First-principles data

DFT (PBEsol) predicts that rock-salt CaSe has a shear modulus (Hill average) of 35.06 GPa, a Young's modulus (Hill average) of 86.02 GPa, an elastic constant C11 of 119.7 GPa, an elastic constant C12 of 18.90 GPa and an elastic constant C44 of 27.41 GPa. PET-OMAD-S+D3(BJ) (machine-learned potential) predicts that YSc2InN4 (Cmmm) has a bulk modulus of 194 GPa. r2SCAN+rVV10 predicts that orthorhombic MgSiF6 (Imma, orthorhombic) (remark: without LO-TO splitting) has a highest zone-center phonon frequency of 832 cm⁻¹. r2SCAN+rVV10 gives orthorhombic rubidium iron fluoride RbFe2F6 (Imma, orthorhombic) a density of 3.79 g/cm³, a cohesive energy of 4.49 eV/atom and a states at Fermi level of 0.78 per eV per atom. the learned potential PET-OMATPES, at its own relaxed structure and not DFT's gives orthorhombic cerium rhenium boride CeRe2B2 (Fddd, orthorhombic) a volume, as a learned potential alone relaxes it of 15.22 Å³ per atom, a formation energy, as a learned potential alone relaxes it of -0.321 eV per atom and an energy above rivals, as a learned potential alone relaxes it of 110 meV per atom. r2SCAN meta-GGA predicts that hexagonal sodium platinum boride NaPt3B (P6/mmm, hexagonal) has a share of sunlight that a flat surface absorbs of 35 %, a plasmonic quality −ε1/ε2 at 633 nm of 0.53, a reflectance at 633 nm of 63 %, a transmittance of daylight through a film 10 nm thick of 26 % and a contrast of the reflectance between polarisations at 633 nm of 18 points. r2SCAN+rVV10 predicts that monoclinic Ca(SCN)2 (C2/m, monoclinic) has a lowest optical vibration at Γ of 77 cm⁻¹ and a highest vibration at Γ, with the longitudinal shift of 2145 cm⁻¹. r2SCAN+rVV10 gives orthorhombic tin iodide SnI2 (Pnma, orthorhombic) a volume of 38.6 Å³ per atom.